First-principles data

Task: estimate the DFT (PBEsol) result for the (105) surface of Fe5AlSi4 (P4/mmm) (no spin).
Answer: E_surf 2.35 J m-2

Task: estimate the r2SCAN meta-GGA result for the (33-1) surface of Mg2CdTe3 (Cc).
Answer: E_surf 0.35 J m-2